DFT results

We ran r2SCAN on the (110) surface plane of orthorhombic BaGaF5 [P212121] and found that its specific surface energy is 0.4 J/m².
We ran r2SCAN on the (100) surface plane of orthorhombic SrCa2SnTe4 [Fmm2] and found that its specific surface energy is 0.3 J/m².
When the (110) surface plane of orthorhombic LaPd4Sb [Cmmm] (a half layer of PdSb termination above Pd) is calculated with r2SCAN, the specific surface energy is 1.3 J/m².
We ran r2SCAN on the (211) surface plane of cubic Ra2Ge [Fm-3m] and found that its specific surface energy is 0.5 J/m².
We ran r2SCAN on the (010) surface of Ti3BO [Pmn21] and found that its specific surface energy is 2.4 J/m².
When the (001) surface plane of orthorhombic Nd3Pd6Sb5 [Pmmn] is calculated with r2SCAN, the specific surface energy is 0.9 J/m².
When the (114) surface of BeGeAs2 [I-42d] is calculated with r2SCAN+rVV10 (remark: may be polar), the specific surface energy is 1.2 J/m².
We ran r2SCAN on the (21-30) surface plane of hexagonal Y4GaN3 [P63/mmc] and found that its specific surface energy is 1.5 J/m².
We ran HSE12s on the (110) surface plane of tetragonal ordered Ba0.8Sr0.2Zn [P4/mmm] (film thickness 8.4 Å) (remark: doubtful: it includes the strain energy of another functional's geometry) and found that its specific surface energy is 0.5 J/m².
We ran r2SCAN on the (20-1) surface plane of monoclinic Zr4NiSi4 [C2/m] (without spin polarization) and found that its specific surface energy is 2.0 J/m².
We ran r2SCAN on the (111) surface plane of cubic RaBaGaTaO6 [F-43m] and found that its specific surface energy is 1.2 J/m².
When the (10-13) surface plane of hexagonal MnCoGe [P63mc] is calculated with r2SCAN, the specific surface energy is 1.4 J/m².